First-principles data

K2NbO3(OH) [P2/c, monoclinic] / r2SCAN meta-GGA / magnetization M 0.00 μB per atom
ScIr3C [Pm-3m, cubic] / r2SCAN meta-GGA / magnetization M 0.00 μB per atom
FeBe [P4/mmm, tetragonal] / DFT (PBE) / magnetization M 0.84 μB per atom
Li4CuAlSe4 [I-42m, tetragonal] / r²SCANh / magnetization M 0.00 μB per atom
Mg2WRe2O12 [C2/c, monoclinic] / r2SCAN meta-GGA / magnetization M 0.00 μB per atom
Hf2GaN [P63/mmc] / r2SCAN meta-GGA / magnetization M 0.00 μB per atom
Sc2RuBe [P4/mmm, tetragonal] / DFT (PBEsol) / magnetization M 0.00 μB per atom
TeO3 [P41] / DFT (PBE) / magnetization M 0.00 μB per atom
AgCrGeS4 [C2/m] / r2SCAN meta-GGA / magnetization M 0.00 μB per atom
Li2CaSiO4 [Cm, monoclinic] / r2SCAN meta-GGA / magnetization M 0.00 μB per atom
Cu2TiCl6 [R-3, rhombohedral] / r²SCAN+rVV10 / magnetization M 0.00 μB per atom
AgSb2S3Cl [P2_1/m, monoclinic] / r²SCAN+rVV10 / magnetization M 0.00 μB per atom
HgTe [Cmcm, orthorhombic] / r²SCAN+D4 / magnetization M 0.00 μB per atom
Tl3BiCu2Te4 [C2/m, monoclinic] / r²SCAN+rVV10 / magnetization M 0.00 μB per atom
PaTaC2 [R-3m, rhombohedral] / r2SCAN meta-GGA / magnetization M 0.00 μB per atom
HgFe2Se2 [I4/mmm, tetragonal] / DFT (PBEsol) / magnetization M 0.00 μB per atom